DFT results

At the r²SCAN+rVV10 level, LaCrC [P4/nmm] shows a plasma frequency of 3.58 eV, a √⟨v_F²⟩ of 3.57 ×10⁵ m/s, a ρ·λ of 14.5 ×10⁻¹⁶ Ω m², a min. plasma freq. of 1.95 eV, an ω_p,max of 4.16 eV and a resistivity scaling figure of merit ρλ for the best axis of 10.9 ×10⁻¹⁶ Ω m².

According to r2SCAN, SmCo₂B₂ [I4/mmm] has a plasma frequency of 4.16 eV, a √⟨v_F²⟩ of 4.98 ×10⁵ m/s, a ρ·λ of 14.6 ×10⁻¹⁶ Ω m², a min. plasma freq. of 3.77 eV, an ω_p,max of 4.86 eV and a resistivity scaling figure of merit ρλ for the best axis of 10.3 ×10⁻¹⁶ Ω m².

According to r2SCAN, Nb14IrPt [Cmmm] has a plasma frequency of 5.14 eV, a √⟨v_F²⟩ of 4.67 ×10⁵ m/s, a ρ·λ of 9.52 ×10⁻¹⁶ Ω m², a min. plasma freq. of 4.55 eV, an ω_p,max of 5.78 eV and a resistivity scaling figure of merit ρλ for the best axis of 7.75 ×10⁻¹⁶ Ω m².

At the r2SCAN level, LaPt2 [P6/mmm] shows a plasma frequency of 3.86 eV, a √⟨v_F²⟩ of 3.52 ×10⁵ m/s, a ρ·λ of 13.9 ×10⁻¹⁶ Ω m², a min. plasma freq. of 3.54 eV, an ω_p,max of 4.00 eV and a resistivity scaling figure of merit ρλ for the best axis of 11.9 ×10⁻¹⁶ Ω m².

At the r2SCAN level, Y₄RhSb [P2₁/m] shows a plasma frequency of 1.82 eV, a √⟨v_F²⟩ of 2.11 ×10⁵ m/s, a ρ·λ of 33.7 ×10⁻¹⁶ Ω m², a min. plasma freq. of 1.37 eV, an ω_p,max of 2.02 eV and a resistivity scaling figure of merit ρλ for the best axis of 27.0 ×10⁻¹⁶ Ω m².

At the r2SCAN level, FeB-type manganese monoboride [Pnma] shows a plasma frequency of 2.73 eV, a √⟨v_F²⟩ of 3.54 ×10⁵ m/s, a ρ·λ of 24.4 ×10⁻¹⁶ Ω m², a min. plasma freq. of 2.71 eV, an ω_p,max of 2.74 eV and a resistivity scaling figure of merit ρλ for the best axis of 23.5 ×10⁻¹⁶ Ω m².

According to r2SCAN, antiperovskite Ca₃GeN has a plasma frequency of 2.92 eV, a √⟨v_F²⟩ of 3.50 ×10⁵ m/s, a ρ·λ of 22.0 ×10⁻¹⁶ Ω m² and a transport spin polarization P_t of -30 %.

At the r2SCAN level, SrAu₄In₂Al [R3̄m] shows a plasma frequency of 5.57 eV, a √⟨v_F²⟩ of 9.63 ×10⁵ m/s, a ρ·λ of 16.0 ×10⁻¹⁶ Ω m², a min. plasma freq. of 2.64 eV, an ω_p,max of 6.56 eV and a resistivity scaling figure of merit ρλ for the best axis of 11.8 ×10⁻¹⁶ Ω m².

According to r2SCAN, MoGe2 [Pnma] has a plasma frequency of 1.29 eV, a √⟨v_F²⟩ of 3.20 ×10⁵ m/s, a ρ·λ of 101 ×10⁻¹⁶ Ω m², a min. plasma freq. of 1.26 eV, an ω_p,max of 1.31 eV and a resistivity scaling figure of merit ρλ for the best axis of 90.6 ×10⁻¹⁶ Ω m².

At the r2SCAN level, CaRhZn₂Ga [Imm2] shows a plasma frequency of 4.73 eV, a √⟨v_F²⟩ of 5.58 ×10⁵ m/s, a ρ·λ of 12.9 ×10⁻¹⁶ Ω m², a min. plasma freq. of 4.44 eV, an ω_p,max of 4.95 eV and a resistivity scaling figure of merit ρλ for the best axis of 11.8 ×10⁻¹⁶ Ω m².

At the r2SCAN level, YbPtGa [Pnma] shows a plasma frequency of 3.38 eV, a √⟨v_F²⟩ of 2.96 ×10⁵ m/s, a ρ·λ of 14.1 ×10⁻¹⁶ Ω m², a min. plasma freq. of 2.50 eV, an ω_p,max of 4.11 eV and a resistivity scaling figure of merit ρλ for the best axis of 9.51 ×10⁻¹⁶ Ω m².

According to r2SCAN, Zr₄Ta₂Al₃C₃ [C2/c] has a plasma frequency of 2.84 eV, a √⟨v_F²⟩ of 4.15 ×10⁵ m/s, a ρ·λ of 27.1 ×10⁻¹⁶ Ω m², a min. plasma freq. of 2.58 eV, an ω_p,max of 3.00 eV and a resistivity scaling figure of merit ρλ for the best axis of 25.9 ×10⁻¹⁶ Ω m².

According to r2SCAN, Ti4Sn2BN [P-3m1] has a plasma frequency of 4.01 eV, a √⟨v_F²⟩ of 4.75 ×10⁵ m/s, a ρ·λ of 15.7 ×10⁻¹⁶ Ω m², a min. plasma freq. of 2.60 eV, an ω_p,max of 4.55 eV and a resistivity scaling figure of merit ρλ for the best axis of 12.0 ×10⁻¹⁶ Ω m².

At the r2SCAN level, TaMoNi14 [P4/mmm] shows a plasma frequency of 2.55 eV, a √⟨v_F²⟩ of 1.66 ×10⁵ m/s, a ρ·λ of 16.7 ×10⁻¹⁶ Ω m², a min. plasma freq. of 1.83 eV, an ω_p,max of 2.85 eV and a resistivity scaling figure of merit ρλ for the best axis of 14.2 ×10⁻¹⁶ Ω m².

At the r2SCAN level, YZn₂In [Pmma] shows a plasma frequency of 3.58 eV, a √⟨v_F²⟩ of 5.33 ×10⁵ m/s, a ρ·λ of 22.4 ×10⁻¹⁶ Ω m², a min. plasma freq. of 3.31 eV, an ω_p,max of 3.78 eV and a resistivity scaling figure of merit ρλ for the best axis of 20.0 ×10⁻¹⁶ Ω m².

According to r²SCAN+rVV10, Cs₂Ni₂RhS₄ [Fmmm] has a plasma frequency of 0.32 eV, a √⟨v_F²⟩ of 0.72 ×10⁵ m/s, a ρ·λ of 375 ×10⁻¹⁶ Ω m², a min. plasma freq. of 0.11 eV, an ω_p,max of 0.48 eV and a resistivity scaling figure of merit ρλ for the best axis of 182 ×10⁻¹⁶ Ω m².